First-principles data

r2SCAN+D3 predicts that Cl₃H₂P (space group R3̄) has a magnetic moment per formula unit of 0.00 μB. r²SCAN predicts that Cu₃Ni₅ (space group Cmmm) has a net moment of 2.81 μB/formula unit. PBEsol predicts that Al₂GaMn₂Si (space group P4mm) (remark: another spin order may be lower) has a magnetic moment per formula unit of 3.72 μB. optB88-vdW gives Fe₃Ni₂Pd₃Pt₂ (space group Pm) (remark: another spin order may be lower) a magnetic moment of 11.48 μB/formula unit. r²SCAN predicts that STi₃ (space group Cmcm) has a magnetic moment of 0.00 μB/formula unit. r²SCAN gives F₄NaY (space group P3) a magnetic moment of 0.00 μB/formula unit. r²SCAN predicts that BiIrO₆Sr₂ (space group C2/m) has a net magnetic moment of 0.00 μB/formula unit. r2SCAN+U predicts that CrMoNbO₆ (space group C2/c) has a magnetic moment of 5.00 μB per formula unit. r²SCAN gives BCd₂O₅Tl (space group Pbam) a magnetic moment of 0.00 μB/formula unit. HSE06 predicts that KO₃V (space group Pbcm) has a total spin moment of 0.00 μB per formula unit. r²SCAN predicts that kieserite-type ZnSeO₄·H₂O has a magnetic moment per formula unit of 0.00 μB. r2SCAN+rVV10 predicts that LaPd3 (space group I4/mmm) has a net moment of 0.00 μB per formula unit. r²SCAN gives LaMn₃O₉Sr₂ (space group C2/m) (remark: another spin order may be lower) a net moment per formula unit of 10.01 μB. r²SCAN predicts that AgCuRuO4 (space group Imma) has a total spin moment per formula unit of 2.00 μB. rev-vdW-DF2 gives AlMoPd₆ (space group P4/mmm) (remark: other calculations of this phase find no net moment) a net moment per formula unit of 0.70 μB. r²SCAN gives HfO₆Pb₂ (space group Pbcn) a total magnetic moment of 0.00 μB per formula unit.